Calculated properties

We ran optB88-vdW on Sn2GeSi (space group Pmm2, No. 25) and found that its conventional cell volume is 117.1 Å³, its number of formula units Z is 1 and its volume per atom is 29.27 Å³. When Ir2PdCuB2 (space group Cc) is calculated with PET-MAD-S 1.6 (machine-learned potential), the unit cell volume is 288.9 Å³ and the number of formula units Z is 4. When AgZnGaS3 (space group P1, No. 1) is calculated with DFT (r2SCAN), the volume of the conventional unit cell is 125.0 Å³ and the number of formula units Z is 1. When MgMoCo (space group P4mm) is calculated with DFT (r2SCAN), the volume of the conventional unit cell is 388.3 Å³, the number of atoms in the cell is 24 and the volume per atom is 16.18 Å³.